First-principles data

[r2SCAN+rVV10] AlNb4Te8 (space group R3m): net spin moment (with spin-orbit coupling) = 0.99 μB per formula unit
[r2SCAN+rVV10] Rb2BaCdSb2 (space group Pmc2_1): nearest neighbours (Cd–Sb) = 3.00 Å, nearest neighbours (Ba–Sb) = 3.47 Å, nearest neighbours (Rb–Sb) = 3.48 Å